Hg1 I6 Mg1 U1 in P312 / r2SCAN+rVV10 / convex hull distance ΔE_hull: 114 meV atom⁻¹ / crystal binding energy relative to isolated atoms: 2.84 eV atom⁻¹ / mass density: 4.96 g/cm3 / ΔEf with SOC: -0.896 eV atom⁻¹
β-berlinite (AlPO4) / r2SCAN / mean Bader basin volume V_Bader of Al: 3.5 Å3 / mean Bader basin volume V_Bader of P: 2.6 Å3 / mean Bader basin volume V_Bader of O: 19.7 Å3
21R-SiC, point defect Cd_{Si} (site 3 of 7), 4.76% Cd doping / DD-r2SCANH (remark: doubtful: the moment doesn't fit the electron count, so bands are partly filled on this k-mesh) / calculated widest band gap in the vicinity of the Fermi level: 1.443 eV / calculated energy of the lowest unoccupied state relative to the highest occupied state: 0.000 eV / total spin magnetic moment of the cell: 1.776 μB / largest local spin magnetic moment μ_spin: 0.254 μB [experimental value: undoped SiC (21R, R3m): band gap 2.86 eV (4.2 K, indirect, exciton gap (exciton binding energy not added))]
Ni1 O2 Sr1(110) slab in P212121, spin polarisation off / r2SCAN / specific surface energy: 1.4 J/m^2
NbVIr2Ge2 in Pm / r2SCAN + SOC / hole-band spin splitting: 0.00 meV / valence-band spin-splitting strength αv: 0.05 eV Å / conduction-band spin splitting: 0.00 meV
Y2Ru2O7 in Fd-3m, (100) surface, ending in half a plane of Y2Ru2 over O / r2SCAN / magnetic moment within the atomic spheres of the uppermost Ru atoms: 0.28 μB
Ba1 Mn1 O8 P2 in C2/m, at a temperature of 600 K / r2SCAN+U / median speed of heat-carrying phonons along the lowest-κ direction: 2.3 km s⁻¹ / median relaxation time τ of the heat carriers in the most thermally resistive direction: 2.9 ps
Br1 H1 Pa1 Te1 in R3m / HSE06 / largest sphere-integrated Pa moment magnitude: 0.78 μB